With r2SCAN and r2SCAN+rVV10, we obtain for GeNF in Cmc2₁, orthorhombic a refractive index for light polarized along the a axis of 1.933, a refractive index n_b (E ∥ b) of 1.650 and an index of refraction for c-polarized light of 1.914.
With r²SCAN, we obtain for Ag2InBS4 in I-4 a refractive index for light polarized perpendicular to the c axis of 2.625 and an index of refraction for c-polarized light of 2.589.